crystal  space group  functional  result
AlNb2C2  Immm  r2SCAN  unit cell volume 124.0 Å³; number of atoms in the cell 10
trigonal ordered MoTe$_{0.5}$Se$_{1.5}$  P3m1  HSE06+D3  unit cell volume 118.7 Å³; number of atoms in the cell 6
cubic PtCuAl  F$\bar{4}$3m  r2SCAN  unit cell volume (12 atoms) 186.0 Å³
orthorhombic LaZn$_3$Al$_2$  Cmmm  r2SCAN  unit cell volume (Z = 2) 222.6 Å³; volume per atom 18.55 Å³
cubic Rb2TiF6  Fm-3m  r²SCAN+U  unit cell volume (36 atoms) 632.2 Å³; volume per atom 17.56 Å³
Y3In2N5  Immm  PBE  unit cell volume (Z = 2) 280.7 Å³
half-Heusler GdNiBi  -  PBE  unit cell volume (12 atoms) 279.5 Å³
rhombohedral La2MnNiO6  R-3  PET-OMat-S (machine-learned potential)  unit cell volume (hexagonal axes) 358.8 Å³; number of atoms in the cell 30
monoclinic Sc$_2$Hf$_2$Pd$_9$Pt$_3$  Cm  PBEsol  unit cell volume 493.3 Å³; number of formula units Z 2
CuNi2Au3Ag3In6  R3  PET-OMat-S (machine-learned potential)  unit cell volume (hexagonal axes, Z = 3) 890.0 Å³
trigonal CuBe$_3$AlO$_5$  P3m1  r²SCAN+U  unit cell volume (Z = 1) 80.20 Å³
orthorhombic CaLaRu$_4$P$_4$  Cmmm  r²SCAN+SOC  unit cell volume 345.3 Å³; number of atoms in the cell 20
CdCl2  P3m1  rVV10  unit cell volume (9 atoms) 226.5 Å³
hexagonal GdCo$_3$Ni$_2$  P6/mmm  PBEsol  unit cell volume 78.97 Å³; number of atoms in the cell 6
Rb(HNO3)3(NO3)  R3  r²SCAN+rVV10  unit cell volume (hexagonal axes) 777.0 Å³; number of atoms in the cell 60
PbS2  I4/mcm  rev-vdW-DF2  unit cell volume (12 atoms) 284.0 Å³
tetragonal AgCuInGaTe$_4$  I$\bar{4}$  HSE06  unit cell volume (Z = 2) 490.9 Å³
triclinic Ca$_2$CoMnSi$_2$O$_{10}$  P$\bar{1}$  HSE06  unit cell volume (16 atoms) 173.4 Å³; volume per atom 10.84 Å³
ScAg2  I4/mmm  LDA  unit cell volume 104.1 Å³; number of atoms in the cell 6; volume per atom 17.35 Å³
ZnCP2  R-3m  PBEsol  unit cell volume (hexagonal axes) 213.8 Å³; number of formula units Z 3
monoclinic SnGe$_4$Si$_7$  Cm  PET-MAD-S 1.6 (machine-learned potential)  unit cell volume 529.3 Å³; number of formula units Z 2
monoclinic Pb$_2$CdSn$_3$S$_6$  C2/m  PET-OMAD-S (machine-learned potential)  unit cell volume (Z = 2) 572.6 Å³
monoclinic Mg$_4$Ag$_2$Ga$_3$  C2/m  r2SCAN  unit cell volume 328.5 Å³; number of formula units Z 2
tetragonal ZrMoO$_5$  P4/n  r²SCAN+rVV10  unit cell volume 201.3 Å³; number of atoms in the cell 14
monoclinic Cu$_2$MgGeTeSe$_3$  Cm  r2SCAN  unit cell volume (Z = 2) 383.0 Å³; volume per atom 23.94 Å³
monoclinic CsAlS$_2$  C2/c  PBEsol  unit cell volume 479.8 Å³; number of formula units Z 4; volume per atom 29.98 Å³
tetragonal Bi$_2$MgO$_4$  P4$_2$/mbc  r2SCAN  unit cell volume (Z = 4) 452.2 Å³
HfTiO4  P-3m1  MACE-MPA-0 (machine-learned potential)  unit cell volume (12 atoms) 332.7 Å³
Sr2MnBr6  P21/c  r²SCAN+U+rVV10  unit cell volume 530.8 Å³; number of formula units Z 2; volume per atom 29.49 Å³
B20 FeSi  -  r²SCAN+D3  unit cell volume (Z = 4) 84.16 Å³; volume per atom 10.52 Å³
cubic ZrPtPb  F$\bar{4}$3m  PET-OMAD-S (machine-learned potential)  unit cell volume 264.6 Å³; number of formula units Z 4; volume per atom 22.05 Å³
monoclinic Hf$_5$S  C2/m  PBEsol  unit cell volume 244.0 Å³; number of atoms in the cell 12